[PBEsol+DMFT] Al3 Fe1 Ti2 in R-3m, #166: Sommerfeld coefficient γ = 25.836 mJ/(mol K²)
[harmonic phonons (r²SCAN+U, with PBEsol+U's Born charges)] SrNi4O8 in R-3m: first phononic bandgap edge ratio f_upper/f_lower from r2SCAN+U (1 when there is no gap) = 1, r2SCAN+U ZPE = 77.6 meV atom⁻¹, vibrational contribution to the entropy at T = 298 K from r2SCAN with a Hubbard U correction = 199 J/(mol K), C_V at 298 K (harmonic, r²SCAN+U) = 229 J/(mol K)
[PBEsol+DMFT] Fe1 Ga3 Mg2 in P63/mmc, #194, (10-10)-oriented surface, 4.5 Å thick layer: Sommerfeld coefficient γ = 39.378 mJ/(mol K²)
[DFT-PBEsol] In1 Pd1 Ti6 in Pm-3, #200: minimum optical phonon frequency ω_min at the Γ point (imaginary modes negative) = 119.0 1/cm, isotropically averaged linear thermal expansion coefficient (TEC) at 300 K = 10.18 ×10⁻⁶ K⁻¹, average Grüneisen parameter at 300 K = 1.645, molar heat capacity at constant pressure and 300 K = 196.32 J/(mol K), S at 298.15 K = 252.80 J/(mol K)
[DFT-r2SCAN] ScCoCuIn in F-43m: ΔE_hull = 46 meV atom⁻¹, cohesive energy of the solid = 4.04 eV atom⁻¹, total density of states (TDOS) at E_F = 0.43 per eV per atom, bare electronic specific heat coefficient γ = 4.00 mJ/(mol K²), density = 7.32 g/cc
[r²SCAN+rVV10] Si19.2Al18.5O54.9N7.5 glass (remark: a learned potential made the glass): phonon contribution to the entropy at 300 K = 1.60 k_B per atom, zero-point energy = 99.1 meV atom⁻¹
[DFT-r2SCAN] MgFe6Al6 in Immm: ΔE_hull = 15 meV atom⁻¹, cohesive energy of the solid = 4.15 eV atom⁻¹, total density of states (TDOS) at E_F = 0.31 per eV per atom, bare electronic specific heat coefficient γ = 9.6 mJ/(mol K²), density = 4.82 g/cc
[DFT-r2SCAN] In2 Sn4 Sr3 in C2/m, #12: ΔE_hull = 62 meV atom⁻¹, cohesive energy of the solid = 3.14 eV atom⁻¹, total density of states (TDOS) at E_F = 0.38 per eV per atom, bare electronic specific heat coefficient γ = 8.10 mJ/(mol K²), density = 5.43 g/cc, energy of formation including the spin-orbit interaction = -0.566 eV atom⁻¹
[r²SCAN+U] In2 O5 V1 in Pna21, #33: vibrational entropy at 50 K = 9.6 J/(mol K), vibrational entropy at 100 K = 37.6 J/(mol K), vibrational entropy at 200 K = 101.6 J/(mol K), vibrational entropy at 298 K = 157.6 J/(mol K), vibrational entropy at 600 K = 278.4 J/(mol K), vibrational entropy at 1000 K = 375.2 J/(mol K)
[DFT-r2SCAN] Gd3Pd2 in P21/c: ΔE_hull = 35 meV atom⁻¹, total density of states (TDOS) at E_F = 0.71 per eV per atom, bare electronic specific heat coefficient γ = 8.35 mJ/(mol K²), density = 9.27 g/cc
[DFT-r2SCAN] molybdenum-boron glass (62 at.% Mo and 38 at.% B) (remark: a learned potential made the glass): total density of states (TDOS) at E_F = 0.49 per eV per atom, bare band specific-heat coefficient γ_b = 1.4 ×10⁻⁴ k_B/K per atom
[PBEsol+DMFT] L12 NbRu3, -1.2% axial strain in the [110] direction: Sommerfeld coefficient γ = 12.520 mJ/(mol K²)